Simulation summary

We ran DFT (r2SCAN) on TiMoGa intermetallic (I4/mmm, no. 139) and found that its wavelength (dip in reflectance) is 400 nm and its reflectance (dip in reflectance) is 51 %.

When Ti3W intermetallic (Fm-3m, no. 225) is calculated with DFT (r2SCAN), the wavelength (dip in reflectance) is 520 nm and the reflectance (dip in reflectance) is 45 %.

When SrAuZn intermetallic (P-6m2, no. 187) is calculated with DFT (r2SCAN), the wavelength (dip in reflectance) is 610 nm and the reflectance (dip in reflectance) is 52 %.

When Cu3GaS4 (I-42m) is calculated with DFT (r2SCAN), the wavelength (dip in reflectance) is 590 nm and the reflectance (dip in reflectance) is 2 %.